* PdGeSeS2 in C2/m: r2SCAN+rVV10 and r2SCAN wavenumber ν̃ of the most intense IR line 352 1/cm, integrated intensity of the strongest infrared absorption band 268 km/mol, total integrated IR intensity 742 km/mol, highest polar LO phonon frequency 416 1/cm
* WFe2Ni9 in P4/mmm: r2SCAN meta-GGA Fe–Ni nearest-neighbor distance 2.46 Å, distance between nearest nickel atoms 2.49 Å, W–Ni nearest-neighbor distance 2.51 Å
* Ca2Ag3USe6 in C2/m: r2SCAN+rVV10 max. atomic-sphere spin moment ms 1.42 μB
* LaSeS in P21/c: r2SCAN meta-GGA electron band mass 0.43 m_0
* TiSi(010)/Si(110) interface with Pd substituted for Ti, 1.59×10¹⁴ per cm²: HSE06 hybrid DFT (remark: another sort of site lies lower; a nearly equal site gives another shift; an idealized interface; the same calculation in r2SCAN failed its lab check) n-SBH shift relative to the undoped interface 0.01 eV
* Sr2NbO4Cl in Pbcm: DD-r2SCANH with spin-orbit coupling bandgap difference (lowest direct − fundamental, DD-r2SCANH) 0.01 eV
* Y2Ru3Ge5 in Ibam: r2SCAN with spin–orbit coupling (remark: The undoped crystal's own electrons and holes change the coefficient by 10 μV/K or more up to 10²⁰ per cm³ at 300 K, up to 10²¹ at 600 K and up to 10²¹ at 900 K, and the second set's often at heavier doping and lower temperature too. Those values hang on the overlap, and on giving electrons and holes the same relaxation time. HSE06 gives these bands no gap) intrinsic thermopower at room temperature 7 μV/K, intrinsic thermopower at 600 K 9 μV/K, intrinsic thermopower at 900 K 10 μV/K
* ErAsTe in Pnma, (101) surface, ending in ErTe over Te, from the bulk band edges: r2SCAN meta-GGA (remark: 4f levels left out) E_vac − E_CBM 3.88 eV
* La6Mg23P in Fm-3m: r2SCAN meta-GGA G-modulus 22.1 GPa, tensile modulus 56.2 GPa, Poisson's ratio (μ) 0.27, theoretical density 3.02 g/cm3, inverse volume compressibility 40.7 GPa, universal anisotropy index (5G_V/GR + KV/KR − 6) 1.2
* NiSbAs in Pmn21: r2SCAN meta-GGA Bader partial charge averaged over Ni sites -0.10 e, Bader partial charge averaged over Sb sites 0.35 e, Bader partial charge averaged over As sites -0.25 e
* Ca2NiRhSb2 in Ibam: r2SCAN meta-GGA Ni NQCC (absolute value) 13.8 MHz, highest ν_NQR(Ni) 7.28 MHz, Vzz at the Rh nucleus -2.62 ×10²¹ V/m², rhodium electric field gradient (EFG) asymmetry parameter 0.37, Vzz at the Sb nucleus -4.41 ×10²¹ V/m², antimony electric field gradient (EFG) asymmetry parameter 0.38
* Mg2HgZn3S6 in P3m1: PET-OMat-S (machine-learned potential) volume per atom 22.2 Å³ per atom
* Ba2PdGa3Sn4 in P-4m2: r2SCAN meta-GGA resistivity × MFP, worst axis 96.2 ×10⁻¹⁶ Ω m²
* monoclinic Ba2MgSi2O7, hole transport: HSE06 with spin–orbit coupling Seebeck coefficient (1e+18 cm⁻³ doping, 900 K) 822 μV/K, Seebeck coefficient (1e+19 cm⁻³ doping, 900 K) 623 μV/K, Seebeck coefficient (1e+20 cm⁻³ doping, 900 K) 425 μV/K, Seebeck coefficient (1e+21 cm⁻³ doping, 900 K) 229 μV/K
* YPu2F11 in Ibam: r2SCAN+U magnitude of the Pu spin magnetic moment with spin-orbit coupling 3.35 μB
* Sr2PdTiO6 in I4/m: r2SCAN shifted to the HSE06 gap static index of refraction (electronic only) 2.51, electronic part of the relative permittivity (εel) 6.28, real refractive index (589 nm) 2.74, long-wavelength Δn 0.029, Δn at 589 nm 0.059, direct absorption onset at α = 1 μm⁻¹ 2.52 eV